[DFT-r2SCAN] SrRh2B2 (space group Fddd), (111) surface, top layer Sr, then B: outward displacement of the outermost Sr atoms relative to the slab centre = 0.12 Å
[DFT-r2SCAN] Mg2Rh (space group I4/mmm), (103) surface, top layer Mg, then Rh: outward displacement of the outermost Mg atoms relative to the slab centre = 0.33 Å
[DFT-r2SCAN] DyRh2Ge2 (space group I4/mmm), (101) surface, top layer half a layer of Dy, then Rh: outward displacement of the outermost Dy atoms relative to the slab centre = -0.35 Å
[DFT-r2SCAN] layered perovskite Sr2RuO4 (space group I4/mmm), (101) surface, ending in half a plane of O over Sr: outward displacement of the outermost O atoms relative to the slab centre = -0.09 Å
[DFT-r2SCAN] La2Ti2O7 (lanthanum dititanate) (space group Cmc21), (100) surface, top layer La2Ti2O7, then La2Ti2O7: outward displacement of the outermost La atoms relative to the slab centre = -0.14 Å, outward displacement of the outermost Ti atoms relative to the slab centre = -0.17 Å
[DFT-r2SCAN] Ir3Si2 (space group P-3m1), (0001) surface, top layer half a layer of Ir, then Si: outward displacement of the outermost Ir atoms relative to the slab centre = -0.26 Å
[r²SCAN+U] Sr2MoO4 (space group Pbca), (010) surface, top layer O, then Sr: outward displacement of the outermost O atoms relative to the slab centre = 0.00 Å
[DFT-r2SCAN] double perovskite La2MgPtO6, (001) surface, top layer half a layer of La2O2, then 2 O: outward displacement of the outermost O atoms relative to the slab centre = 0.03 Å, outward displacement of the outermost La atoms relative to the slab centre = -0.37 Å